Computed values

Within DFT (PBEsol), C₃TaTiW (space group I4mm) is found to have a frequency of the lowest Γ-point optical mode (negative values denote imaginary frequencies) of 122.8 cm-1.